When TlGaGeTe3 [Cmcm] is calculated with r²SCAN+rVV10, the perceptual lightness L* is 77, the a* (CIELAB colour) is 1, the CIELAB b* is -6 and the chroma in the CIE L*a*b* colour space is 6.

We ran r2SCAN meta-GGA on Ba2RhPd [P2_1/m] and found that its perceptual lightness L* is 73, its a* (CIELAB colour) is 2, its CIELAB b* is -1 and its chroma in the CIE L*a*b* colour space is 2.

We ran r2SCAN meta-GGA on CaCePt2As2 [P-3m1] and found that its perceptual lightness L* is 71, its a* (CIELAB colour) is 0.00, its CIELAB b* is 10 and its chroma in the CIE L*a*b* colour space is 10.

When NiRuIn2 [P4/mmm] is calculated with r2SCAN meta-GGA, the perceptual lightness L* is 74, the a* (CIELAB colour) is 0.00, the CIELAB b* is 5 and the chroma in the CIE L*a*b* colour space is 5.

We ran r2SCAN meta-GGA on YNiP [P6_3/mmc] and found that its perceptual lightness L* is 68, its a* (CIELAB colour) is 7, its CIELAB b* is 7 and its chroma in the CIE L*a*b* colour space is 10.

When Pt3Sn2Ge2 [C2/m] is calculated with r2SCAN meta-GGA, the perceptual lightness L* is 83, the a* (CIELAB colour) is 2, the CIELAB b* is 1 and the chroma in the CIE L*a*b* colour space is 2.

When Ca4MgAg [P4/mmm] is calculated with r2SCAN meta-GGA, the perceptual lightness L* is 86, the a* (CIELAB colour) is 7, the CIELAB b* is 13 and the chroma in the CIE L*a*b* colour space is 15.

We ran r2SCAN meta-GGA on D023 Cu3Zn [I4/mmm] and found that its perceptual lightness L* is 91, its a* (CIELAB colour) is 2, its CIELAB b* is 23 and its chroma in the CIE L*a*b* colour space is 23.